Simulation summary

At the r²SCAN level, Ti2W in I4/mmm (+3% biaxial strain in the (001) plane) shows a lowest zone-center optical phonon frequency (negative if imaginary) of 150.9 cm-1. According to Tersoff (force field), hexagonal gallium mononitride (+1% biaxial strain parallel to (10$\bar{1}$0)) has a lowest zone-center optical phonon frequency (negative if imaginary) of 154.2 cm-1. According to GGA-PBEsol, rhombohedral AlBP$_2$ in R3m, rhombohedral (at 2 GPa) has a lowest zone-center optical phonon frequency (negative if imaginary) of 124.5 cm-1, an average κ$_L$ at 300 K of 66.63 W/mK, a phonon thermal conductivity κ$_{ph}$ in the plane normal to c at 300 K of 68.55 W/mK, a c-axis lattice thermal conductivity at 300 K of 62.78 W/mK and an average lattice thermal conductivity of the isotopically pure crystal at 300 K of 67.61 W/mK. According to GGA-PBEsol, hexagonal TaPt$_6$Si$_4$ in P$\bar{6}$m2, hexagonal has a lowest zone-center optical phonon frequency (negative if imaginary) of 22.29 cm-1.